We ran r2SCAN on Hf5RbN6 (space group #166) and found that its total spin moment is 0.00 μB/formula unit.
We ran r2SCAN+rVV10 on Bi2Ba5O2 (space group #12) and found that its magnetic moment per formula unit is 0.00 μB.
We ran r2SCAN on Pt2Co3Rh (space group Pmm2) (remark: another spin order may be lower) and found that its net magnetic moment is 7.89 μB per formula unit.
When NaCl-type CeTe is calculated with r2SCAN+rVV10, the magnetic moment is 1.29 μB per formula unit.